Task: estimate the HSE06 result for C14H18Co2N2O14 in P-1.
Answer: computed electronic band gap 3.88 eV

Task: estimate the r2SCAN+rVV10 result for SnZnF4 in #2.
Answer: computed electronic band gap 3.32 eV

Q: What does HSE06 give for Th2CrN3 in #71?
A: The computed electronic band gap is 0.00 eV.

Q: What does HSE06 give for Zr2PtGe2 in C2/m?
A: The computed electronic band gap is 0.00 eV.